DFT results

r2SCAN+U run on GeMo2O5 [C2/c] finished: highest magnetic moment on any atom = 1.57 μB, J_s = 0.00 T, lowest energy among non-FM spin configurations, referenced to FM = -248 meV per magnetic atom
r²SCAN run on Ti5MgO10 [P2_1/m] (remark: the magnetic order is undecided) finished: highest magnetic moment on any atom = 0.48 μB, J_s = 0.13 T, magnitude of the spin polarization at the Fermi level = 100 %, lowest energy among non-FM spin configurations, referenced to FM = -1 meV per magnetic atom